Simulation summary

DFT-r2SCAN run on rhombohedral Cr2LiIO6 in R3, no. 146 (remark: doubtful: it includes the strain energy of another functional's geometry) finished: ΔE_f = -1.63 eV/atom
DFT-PBEsol run on rhombohedral HgPb6S6Se in R3m, no. 160 finished: ΔE_f = -0.30 eV/atom